Au₄Li₁₅ (I4̄3d, cubic)
functional: PET-MAD corrected by r2SCAN, by thermodynamic integration
melting point by a potential corrected by DFT: 557 K
heat of fusion by a potential corrected by DFT: 97 kJ/mol
change of volume on melting by a potential corrected by DFT: 5.3 %